{"compound": "Ta2Co3Au2", "space_group": "R-3m", "system": "point defect Co_i^{×}, 28-atom host supercell", "method": "r²SCAN", "spin polarisation near the Fermi level [%]": -14.56, "net spin moment of the cell [μB]": 9.808, "largest spin moment on one atom [μB]": 1.615}
{"compound": "TiMo2CN2", "space_group": "P3m1", "method": "BEEF-vdW", "spin polarisation near the Fermi level [%]": -19.40, "largest spin moment on one atom [μB]": 0.235}